Computed values

Task: estimate the r2SCAN+U result for Fe5(PO4)4 (space group P-1).
Answer: bulk elastic modulus 80 GPa

Task: estimate the r²SCAN result for Al₂FeS₄ (space group I4̄2m).
Answer: bulk elastic modulus 50 GPa

Task: estimate the r²SCAN result for Ga₄Fe (space group Im3̄m).
Answer: bulk elastic modulus 89 GPa

Task: estimate the r²SCAN result for LiIO3 (space group P63).
Answer: bulk elastic modulus 36 GPa
Measurements on it find a bulk modulus of 33.5 GPa.